First-principles data

formula, symmetry, method, result
ScAlCr2S6, R3, r2SCAN, band gap pressure coefficient 11.3 meV/GPa; calculated V(dE_g/dV) -1.11 eV; calculated direct-gap volume deformation potential a_V -0.68 eV; fractional change in magnetic moment per fractional change in volume 0.44; bulk modulus −V(∂P/∂V) 98.2 GPa
Bi2OSe2, Cmc21, r2SCAN+rVV10, band gap pressure coefficient -4.3 meV/GPa; calculated V(dE_g/dV) 0.20 eV; calculated direct-gap volume deformation potential a_V 1.77 eV; bulk modulus −V(∂P/∂V) 45.4 GPa
Ba2SnTe3, C2/c, r2SCAN+rVV10, band gap pressure coefficient -98.5 meV/GPa; calculated V(dE_g/dV) 3.13 eV; calculated direct-gap volume deformation potential a_V 3.10 eV; bulk modulus −V(∂P/∂V) 31.8 GPa
K2NaGaP2, Ibam, r2SCAN+rVV10, band gap pressure coefficient 25.7 meV/GPa; calculated V(dE_g/dV) -0.73 eV; bulk modulus −V(∂P/∂V) 28.4 GPa